{"formula": "C14H6N6Se", "sg": "P-1", "xc": "r²SCAN+D4", "magnetic moment per formula unit [μB]": 0.00}
{"formula": "MnAg2AuS4", "sg": "I-42m", "xc": "HSE06", "remark": "another spin order may be lower", "magnetic moment per formula unit [μB]": 2.00}
{"formula": "K2MnCl4", "sg": "I4/mmm", "xc": "r²SCAN+U+rVV10", "magnetic moment per formula unit [μB]": 0.00}
{"formula": "MnNBr", "sg": "P-6m2", "xc": "rVV10", "remark": "not the ground state", "magnetic moment per formula unit [μB]": 3.99}
{"formula": "Sb4AsTe7", "sg": "P-3m1", "xc": "r²SCAN+rVV10", "magnetic moment per formula unit [μB]": 0.00}
{"formula": "CoNi4Al3Si2", "sg": "Amm2", "xc": "LDA", "magnetic moment per formula unit [μB]": 0.00}
{"formula": "BaAgVTe3", "sg": "P21/m", "xc": "WC", "magnetic moment per formula unit [μB]": 2.03}
{"formula": "Mn3AgAs", "sg": "P-4m2", "xc": "HSE06", "remark": "doubtful: it relaxed to a cell whose proportions differ from the given one's by over 8%", "magnetic moment per formula unit [μB]": 0.00}
{"formula": "Co6ZnGaGe4", "sg": "P6/mmm", "xc": "PBEsol", "remark": "another spin order may be lower", "magnetic moment per formula unit [μB]": 0.91}
{"formula": "CaHf8Zr12Nb6N27", "sg": "Fm-3m", "xc": "PBEsol", "magnetic moment per formula unit [μB]": 0.00}
{"formula": "Ir3PtAg4", "sg": "P-6m2", "xc": "PBE", "remark": "another spin order may be lower", "magnetic moment per formula unit [μB]": 1.02}
{"formula": "In3BiSe", "sg": "P21/m", "xc": "r²SCAN+rVV10", "magnetic moment per formula unit [μB]": 0.00}